Q: What does r²SCAN give for Ca₃CdTe₄ (calcium cadmium telluride) (P-43m, No. 215)?
A: The maximum longitudinal piezoelectric stress coefficient is 0.21 C/m2, the maximum longitudinal piezoelectric coefficient d_33 is 14.4 pC/N, the largest g_33 over all crystal orientations is 212.3 mV m/N, the maximum shear-mode piezoelectric charge coefficient is 25.0 pC/N, the d_h is 0.0 pC/N and the largest squared coupling factor of the longitudinal thickness mode is 1.8 %.